Computed values

Task: estimate the r2SCAN result for Sr3Sb2O8 [R-3m].
Answer: lowest zone-centre optic mode frequency (negative when imaginary) -106.8 cm⁻¹, relative permittivity εr (electronic contribution, averaged over directions) 3.361, direction-averaged n(0) 1.833 and birefringence Δn (ne − no) 0.021

Q: What does r2SCAN give for cubic Mn1 Sb1 Ta1 [F-43m, #216]?
A: The maximum on-site magnetic moment is 1.77 μB, the magnetization is 0.21 T, the magnitude of the spin polarisation of the Fermi-level density of states is 100 % and the E(lowest non-FM order) − E(FM) is 125 meV per magnetic atom.

Task: estimate the BEEF-vdW result for tetragonal Ba1 Cu1 O2 [P4/nmm, #129].
Answer: magnetic moment 0.10 Bohr magnetons per atom

Task: estimate the r²SCAN+U result for tetragonal Ba3 Fe2 O6 [I4/mmm, #139].
Answer: rms thermal displacement of Ba atoms parallel to c at 298 K 0.078 angstrom, square root of the mean-square displacement (MSD) of Ba along an axis normal to c at 298 K 0.078 angstrom, rms thermal displacement of Fe atoms parallel to c at 298 K 0.071 angstrom, square root of the mean-square displacement (MSD) of Fe along an axis normal to c at 298 K 0.070 angstrom, rms thermal displacement of O atoms parallel to c at 298 K 0.094 angstrom and square root of the mean-square displacement (MSD) of O along an axis normal to c at 298 K 0.087 angstrom

Q: What does r2SCAN give for tetragonal Ca2 In1 Zn7 [P-4m2, #115]?
A: The ρλ figure of merit along the worst transport axis is 14.0 ×10⁻¹⁶ Ω m².

Task: estimate the r²SCAN+rVV10 with HSE06 band edges result for S substituting for Cl in orthorhombic Cl2 O2 W1 [Pmc2_1, #26] (remark: further charges may be stable).
Answer: full width at half maximum of the emission band at 300 K for hole capture at charge -1 0.56 eV

Task: estimate the r²SCAN with HSE06 band edges result for a Bi antisite on the Lu site in rhombohedral B2 Bi1 Lu1 O6 [R-3, #148] (remark: further charges may be stable).
Answer: trap level Et − Ev (4-/0) 3.84 eV and trap depth Ec − Et (4-/0) 1.41 eV

Task: estimate the r²SCAN+U result for K2UMoO6 [I4/mmm].
Answer: electron DOS effective mass 5.1 m_0, effective DOS Nc (T = 300 K) 2.9e+20 cm⁻³, energy difference from the first conduction band to the next with the same spin 0.11 eV, mh* 4.2 m_0, valence-band density-of-states effective mass 5.2 m_0 and 300 K effective density of valence-band states NV 2.9e+20 cm⁻³

Task: estimate the r²SCAN+rVV10 result for monoclinic F1 Mg1 O2 Sb1 [P2_1/m, #11].
Answer: lowest zone-centre optic mode frequency (negative when imaginary) 86.88 cm⁻¹

Q: What does PET-OMat-S (machine-learned potential) give for TiCo5S6 [P-31m]?
A: The Voigt–Reuss–Hill shear modulus is 35.96 GPa, the isotropic Young's modulus in the Voigt–Reuss–Hill (VRH) scheme is 97.12 GPa, the ω_max(Γ) of the simulation cell is 352.9 cm⁻¹, the Poisson's ratio νH in the Hill approximation is 0.351, the longitudinal acoustic velocity (polycrystalline average) is 5.270 km/s and the transverse elastic wave velocity in the polycrystal is 2.528 km/s.

Task: estimate the r2SCAN result for hexagonal H1 Ho1 Se1 (11-22) [P-6m2, #187] (terminated by half a layer of H1 Ho1 Se1, with H1 Ho1 Se1 beneath, from the bulk band edges) (remark: 4f levels left out).
Answer: surface ionization potential 4.57 eV

Task: estimate the r²SCAN+rVV10 result for tetragonal As1 Bi1 Mg2 Na2 [P4mm, #99].
Answer: average electron effective mass 0.15 m_0

Task: estimate the r2SCAN result for orthorhombic Ca3 Co2 Ge7 [Cmmm, #65].
Answer: Co 3d orbital occupancy per atom 8.1, centre of gravity of the occupied Co 3d states with respect to the Fermi energy -1.82 eV, Ge 4s orbital occupancy per atom 1.6, centre of gravity of the occupied Ge 4s states with respect to the Fermi energy -8.50 eV, Ge 4p orbital occupancy per atom 3.0 and centre of gravity of the occupied Ge 4p states with respect to the Fermi energy -3.04 eV

Q: What does r2SCAN give for a neutral missing La atom in hexagonal La1 O19 Ta7 [P-6c2, #188] (La-rich)?
A: The defect formation energy without geometry optimisation is 16.07 eV and the variation of the total magnetic moment is 1 μB.

Task: estimate the r²SCAN+rVV10 result for glassy Si–Se (34 at.% Si and 66 at.% Se) (remark: a learned potential made the glass).
Answer: ρ 3.23 g/cm^3

Q: What does r2SCAN give for rhombohedral Al6 As3 Ga1 P4 [R3m, #160]?
A: The harmonic mean of the directional hole effective masses is 0.319 m_0.